Simulation summary

Q: What does r2SCAN meta-GGA give for FeCo4Zn (Cmmm)?
A: The Fermi-level DOS projected onto Fe 3d orbitals (per eV per Fe atom) is 0.26, the Fermi-level DOS projected onto Co 3d orbitals (per eV per Co atom) is 0.81 and the Fermi-level DOS projected onto Zn 3d orbitals (per eV per Zn atom) is 0.025.